Crystal; Symmetry; Functional; Remark; Result
KZnH3; R3m; DFT (r2SCAN); -; volume of the unit cell (hexagonal axes, 15 atoms) 229.3 Å³
YScSb2; Pmmn; DFT (PBEsol); -; "unit-cell volume 212.4 Å³; number of formula units Z 2"
NiCo5; P2/m; DFT (r2SCAN); -; "unit-cell volume (6 atoms) 64.27 Å³; volume per atom 10.71 Å³"
MgLaPd2Zn; I-4m2; DFT (r2SCAN); -; "unit cell volume 202.5 Å³; number of atoms in the cell 10; volume per atom 20.25 Å³"
Cu2HgGeSe3S; Cm; hybrid DFT (HSE06); -; "cell volume V (16 atoms) 361.4 Å³; volume per atom 22.59 Å³"
HfNbVTiO8; Pmmm; PET-OMat-S (machine-learned potential); -; "cell volume 140.2 Å³; number of atoms in the cell 12"
C14H14AgClN4O4; P-1; r2SCAN+rVV10; -; "volume of the unit cell 735.7 Å³; number of formula units Z 2"
IrCu; Pmmn; DFT (PBEsol); -; volume of the conventional unit cell (Z = 2) 51.97 Å³
Sr4Mg5La; P4/mmm; DFT (r2SCAN); -; unit-cell volume (10 atoms) 357.2 Å³
WO3; Pnma; hybrid DFT (HSE06); doubtful; conventional cell volume (16 atoms) 216.2 Å³
Ba4Sb3; I-43d; DFT (PBEsol); -; unit cell volume (Z = 4) 1116 Å³
Rb2FBr; P4/mbm; SevenNet-0 (machine-learned potential); -; "unit cell volume (Z = 2) 258.2 Å³; volume per atom 32.28 Å³"